crystal; symmetry; case; functional; Ir Mössbauer shift δ (w.r.t. Ir metal) [mm/s]
Hf₂TiIrAu₂Al₃; No. 38; iridium-193 Mössbauer spectra; DFT (r2SCAN); 1.48
Y₅IrZn₄; No. 123; iridium-193 Mössbauer spectra; DFT (r2SCAN); 1.63